| Formula | Symmetry | Method | G-modulus [GPa] | Young's modulus [GPa] |
|---|---|---|---|---|
| tetragonal NdTeF | P4/nmm | r2SCAN+rVV10 | 43 | 110 |